Compound & Space group & Theory & Result \\
\hline
tetragonal Ti4LiAg & P4/mmm & AM05 & conventional cell volume (Z = 1) 104.3 Å³ \\
GdLuO3 & Cm & r2SCAN & conventional cell volume (30 atoms) 410.4 Å³ \\